Simulation summary

[r2SCAN+rVV10] Ca6LaTe8 (space group Fm-3m, No. 225): bare plasma frequency ωpl = 1.42 eV, r.m.s. Fermi speed = 2.21 ×10⁵ m/s, resistivity–mean free path product (ρλ) = 59.0 ×10⁻¹⁶ Ω m²
[DFT-r2SCAN] Ba2MgAg7 (space group P-4m2, No. 115): bare plasma frequency ωpl = 4.38 eV, r.m.s. Fermi speed = 6.80 ×10⁵ m/s, resistivity–mean free path product (ρλ) = 18.9 ×10⁻¹⁶ Ω m², ωp,min = 3.97 eV, plasma frequency along the direction where it is highest = 4.57 eV, ρλ product along the best axis = 17.5 ×10⁻¹⁶ Ω m²
[DFT-r2SCAN] Mg3Ir3Ga2 (space group Immm, No. 71): bare plasma frequency ωpl = 4.57 eV, r.m.s. Fermi speed = 6.40 ×10⁵ m/s, ωp,min = 3.29 eV, plasma frequency along the direction where it is highest = 5.23 eV
[DFT-r2SCAN] V2RhPt5 (space group Pbam, No. 55): bare plasma frequency ωpl = 3.79 eV, r.m.s. Fermi speed = 2.96 ×10⁵ m/s, resistivity–mean free path product (ρλ) = 11.8 ×10⁻¹⁶ Ω m², ωp,min = 3.64 eV, plasma frequency along the direction where it is highest = 3.95 eV, ρλ product along the best axis = 10.8 ×10⁻¹⁶ Ω m²
[DFT-r2SCAN] Au14GaSb (space group Amm2): bare plasma frequency ωpl = 5.43 eV, r.m.s. Fermi speed = 8.50 ×10⁵ m/s, resistivity–mean free path product (ρλ) = 15.3 ×10⁻¹⁶ Ω m², ωp,min = 5.34 eV, plasma frequency along the direction where it is highest = 5.51 eV, ρλ product along the best axis = 14.8 ×10⁻¹⁶ Ω m²
[DFT-r2SCAN] Ti6IrSe2 (space group P-62m, No. 189): bare plasma frequency ωpl = 3.15 eV, r.m.s. Fermi speed = 3.37 ×10⁵ m/s, resistivity–mean free path product (ρλ) = 17.7 ×10⁻¹⁶ Ω m², ωp,min = 2.04 eV, plasma frequency along the direction where it is highest = 4.62 eV, ρλ product along the best axis = 8.54 ×10⁻¹⁶ Ω m²
[r2SCAN+rVV10] La2GeP (space group Cmcm, No. 63): bare plasma frequency ωpl = 2.20 eV, r.m.s. Fermi speed = 3.66 ×10⁵ m/s, resistivity–mean free path product (ρλ) = 37.7 ×10⁻¹⁶ Ω m², ωp,min = 1.75 eV, plasma frequency along the direction where it is highest = 2.77 eV, ρλ product along the best axis = 23.3 ×10⁻¹⁶ Ω m²
[DFT-r2SCAN] Sc4IrAg3 (space group P4/mmm, No. 123): bare plasma frequency ωpl = 5.04 eV, r.m.s. Fermi speed = 5.07 ×10⁵ m/s, resistivity–mean free path product (ρλ) = 10.4 ×10⁻¹⁶ Ω m², ωp,min = 4.98 eV, plasma frequency along the direction where it is highest = 5.08 eV, ρλ product along the best axis = 10.1 ×10⁻¹⁶ Ω m²